First-principles data

In2AlRbCl6 (R3, #146) by HSE06 hybrid DFT => energy of formation -1.42 eV per atom
VHf4N4 (I4/m, #87) by r2SCAN meta-GGA => density 12.3 g/cm³
BaSr2WN4 (Pmn21) by r2SCAN meta-GGA => nearest neighbours (W–N) 1.86 Å, nearest neighbours (Sr–N) 2.43 Å, nearest neighbours (Ba–N) 2.56 Å
BePbSb2 (I-42d), -1% biaxial strain in the (100) plane by PET-OMAD-S (machine-learned potential) => energy relative to the unstrained cell 1.055 meV/atom, mean in-plane stress, positive in tension -0.603 GPa
Ge3Sn (P-4m2, #115) by r2SCAN meta-GGA => energy of formation 0.05 eV per atom
Pd4Zr3Ge2Si2 (Immm, #71) by r2SCAN meta-GGA => volume 16.5 Å³ per atom
TaMoIr6 (P-6m2) by r2SCAN meta-GGA => states at Fermi level with spin-orbit coupling 0.44 per eV per atom
SnSr4Se5 (I4, #79), (110) surface, outermost layer a half layer of SnSe, subsurface SrSe by r2SCAN+rVV10 => filled surface states above valence top 0.13 eV, tensile surface stress averaged over directions 0.3 N/m
Mg4TiNb3N8 (R-3m) by r2SCAN meta-GGA => plasma frequency 4.56 eV, rms Fermi velocity 5.50 ×10⁵ m/s, resistivity times mean free path 13.6 ×10⁻¹⁶ Ω m², lowest plasma frequency 2.66 eV, highest plasma frequency 5.26 eV, resistivity times mean free path along best axis 10.3 ×10⁻¹⁶ Ω m²
film of Zr2Pd on AlN(0001) by r2SCAN meta-GGA => interface energy 1.58 J/m²
ZrTiSe4 (P-3m1, #164) by r2SCAN+D3(BJ) => lowest optical phonon at the zone centre (negative if imaginary) 27.62 cm⁻¹
RuZnF7 (C2/c, #15) by r2SCAN+rVV10 => volume 13.3 Å³ per atom
Mg2C3 (magnesium sesquicarbide) (Pnnm, #58), H interstitial defect (H_i), in the growth regime where the defect forms most readily by r2SCAN with HSE06 band edges => formation energy with Fermi level at valence band top (charge +1) 0.30 eV, formation energy with Fermi level at valence band top (charge 0) 1.74 eV, formation energy with Fermi level at valence band top (charge -1) 3.39 eV
Zr2BiSb2 (P4/mbm), 121Sb Mössbauer spectrum by r2SCAN meta-GGA => isomer shift against InSb (Sb) 0.36 mm/s, quadrupole coupling (Sb) -2.05 mm/s, field gradient Vzz (Sb) 4.69 ×10²¹ V/m², field gradient's asymmetry (Sb) 0.43
InAgKCl6 (C2, #5), (100) surface, d_slab = 13.8 Å by r2SCAN meta-GGA (remark: doubtful: the gap is so narrow that the bands may be crossed or inverted) => calculated band gap 0.02 eV
InZr2 (P6_3/mmc, #194) by r2SCAN meta-GGA (remark: without LO-TO splitting) => top optical phonon 208 cm⁻¹
Mn2CrVSe6 (R3) by r2SCAN meta-GGA => mean on site force constant (Mn) 106 N/m, mean on site force constant (Cr) 133 N/m, mean on site force constant (V) 106 N/m, mean on site force constant (Se) 102 N/m
ScPd2In4 (P4/mmm) by r2SCAN meta-GGA => resistivity times mean free path along worst axis 21.5 ×10⁻¹⁶ Ω m²
C4H14MoN2S4 (P-1) by r2SCAN+rVV10 => electrons per atom (filled shells, C 2p) 3.0, band centre from the valence band top (filled shells, C 2p) -5.43 eV, electrons per atom (filled shells, S 3p) 4.6, band centre from the valence band top (filled shells, S 3p) -1.45 eV
Al2AgLiTe4 (I-4, #82) by r2SCAN meta-GGA => volume 30.4 Å³ per atom
CrScAs2 (R-3m, #166) by r2SCAN meta-GGA => absorption of a small sphere in water (400 to 700 nm) 13 μm²/μm³, absorption of a small sphere in water (700 to 1350 nm) 5.3 μm²/μm³
ε-Ag3Sn (Pmmn) by r2SCAN meta-GGA => shear modulus 26 GPa, Young's modulus 72 GPa [lab value: Young's modulus = 99 GPa (296 K)]
Sr2Te7O16 (P1) by r2SCAN meta-GGA => energy of formation -1.43 eV per atom
ScY2La9 (P4/mmm, #123) by r2SCAN meta-GGA => bulk modulus 26 GPa